Computed values

Task: estimate the HSE06 + spin-orbit coupling result for Al0.8125Ga0.1875As/Ge on Ge(110).
Answer: hole barrier from the first layer into the second -1.13 eV, calculated first layer's gap 1.96 eV and calculated second layer's gap 0.716 eV

Task: estimate the HSE06 result for Ti3VC2As2 (P3m1) (remark: doubtful: it includes the strain energy of another functional's geometry).
Answer: formation energy -1.0 eV per atom

Q: What does HSE06 + spin-orbit coupling give for conduction electrons in Li2B10H10 (P6422)?
A: The Seebeck coefficient at 300 K (doping 1e+18 per cm³) is -631 μV/K, the Seebeck coefficient at 300 K (doping 1e+19 per cm³) is -433 μV/K, the Seebeck coefficient at 300 K (doping 1e+20 per cm³) is -237 μV/K and the Seebeck coefficient at 300 K (doping 1e+21 per cm³) is -65 μV/K.

Task: estimate the HSE06 result for BeCdZn2S4 (R3m).
Answer: calculated band gap 2.9 eV

Q: What does r²SCAN give for Mn5Co6Ga (Cmmm)?
A: The resistivity times mean free path along worst axis is 19.4 ×10⁻¹⁶ Ω m² and the spin polarisation of current is 97 %.

Q: What does r²SCAN give for Sr2PtHfO6 (Fm-3m)?
A: The bulk over shear modulus is 1.91, the longitudinal sound speed is 6.19 km/s, the transverse sound speed is 3.44 km/s, the mean sound speed is 3.83 km/s, the Debye temperature is 484 K and the minimum lattice thermal conductivity is 1.3 W/(m K).

Task: estimate the r²SCAN result for MoRh2 (P63/mmc).
Answer: resistivity times mean free path, ρλ (along c) 12.97 10⁻¹⁶ Ω m²

Task: estimate the r²SCAN result for HfCrAl4 (Pmma).
Answer: quadrupole coupling size (Cr) 3.86 MHz and highest NQR line (Cr) 2.18 MHz

Q: What does r2SCAN + spin-orbit coupling give for TlAgSe (Pnma) (remark: The undoped crystal's own electrons and holes change the coefficient by 10 μV/K or more up to 10¹⁸ per cm³ at 600 K and up to 10¹⁹ at 900 K, and the second set's often at heavier doping and lower temperature too. Those values, of which some even have their sign reversed, hang on the gap, and on giving electrons and holes the same relaxation time. r2SCAN usually makes a gap too narrow. HSE06 gives these bands a gap of 0.99 eV)?
A: The undoped Seebeck coefficient (a, 600 K) is -348 μV/K, the undoped Seebeck coefficient (a, 900 K) is -193 μV/K, the undoped Seebeck coefficient (b, 600 K) is -323 μV/K, the undoped Seebeck coefficient (b, 900 K) is -234 μV/K, the undoped Seebeck coefficient (c, 600 K) is -240 μV/K and the undoped Seebeck coefficient (c, 900 K) is -202 μV/K.

Task: estimate the r²SCAN result for AuGe2SiP4 (Fmm2).
Answer: plasma frequency 3.44 eV, rms Fermi velocity 7.19 ×10⁵ m/s, resistivity times mean free path 32.1 ×10⁻¹⁶ Ω m², lowest plasma frequency 1.45 eV, highest plasma frequency 5.51 eV and resistivity times mean free path along best axis 13.3 ×10⁻¹⁶ Ω m²

Task: estimate the r²SCAN result for Hf2MoSn (P4/mmm).
Answer: absorption of a small sphere in water (400 to 700 nm) 9.7 μm²/μm³ and absorption of a small sphere in water (700 to 1350 nm) 4.0 μm²/μm³

Task: estimate the r2SCAN+rVV10 result for CsKB2Br8 (P-3).
Answer: mean Bader basin volume (Cs) 38.9 Å³, mean Bader basin volume (K) 22.6 Å³, mean Bader basin volume (B) 4.4 Å³ and mean Bader basin volume (Br) 37.7 Å³

Task: estimate the r²SCAN result for MgNi4Si2 (I4/mcm).
Answer: volume 12 Å³ per atom

Q: What does r²SCAN give for LaPtCuSn2 (P21/m)?
A: The colour CIELAB (L*) is 75, the colour CIELAB (a*) is 1, the colour CIELAB (b*) is 4 and the colour CIELAB (C*) is 4.

Q: What does r2SCAN with HSE06 band edges give for CdSe(0001) covered by Ti3SiC2 (remark: this method failed a lab check: a barrier's change between two contacts on one III–V crystal; this method failed a lab check: a barrier's change between two nitrides or other such compounds on Si or Ge)?
A: The electron barrier is -0.29 eV and the hole barrier is 1.70 eV.

Q: What does r²SCAN give for Zr5Ni (Cm)?
A: The plasma frequency is 2.75 eV, the rms Fermi velocity is 2.23 ×10⁵ m/s, the resistivity times mean free path is 15.8 ×10⁻¹⁶ Ω m², the lowest plasma frequency is 2.44 eV, the highest plasma frequency is 3.11 eV and the resistivity times mean free path along best axis is 12.8 ×10⁻¹⁶ Ω m².

Task: estimate the r²SCAN result for Ra2MoO3F4 (Cc).
Answer: mean Bader basin volume (Ra) 26.9 Å³, mean Bader basin volume (Mo) 8.7 Å³, mean Bader basin volume (O) 14.7 Å³ and mean Bader basin volume (F) 15.1 Å³

Q: What does r2SCAN shifted to the HSE06 gap give for K2NaGaO3 (Cmme)?
A: The refractive index at 589 nm (along a) is 1.69, the refractive index at 589 nm (along b) is 1.69 and the refractive index at 589 nm (along c) is 1.67.

Task: estimate the BLYP result for IrPt2CoAl4 (Cmmm) (remark: doubtful: it includes the strain energy of another functional's geometry).
Answer: formation energy -0.8 eV per atom

Q: What does r²SCAN give for MnIr3 (P63/mmc) (remark: not the ground state)?
A: The volume is 14 Å³ per atom.

Task: estimate the r²SCAN result for LaIrSiH (P4/nmm).
Answer: reflectance (450 nm) 44 %, reflectance (550 nm) 46 %, reflectance (633 nm) 40 % and reflectance (650 nm) 39 %

Q: What does r²SCAN give for PtSn2 (Pnnm)?
A: The field gradient Vzz (Sn) is -15.1 ×10²¹ V/m² and the field gradient's asymmetry (Sn) is 0.12.

Q: What does r²SCAN give for Zn (P63/mmc)?
A: The electrons per atom (filled shells, Zn 3d) is 10 and the band centre from the Fermi level (filled shells, Zn 3d) is -7.87 eV.

Q: What does r2SCAN+U+rVV10 give for Cr3SCl7 (P3m1)?
A: The hole mass (in the ab plane) is 6.9 m_e and the hole mass (along c) is 20 m_e.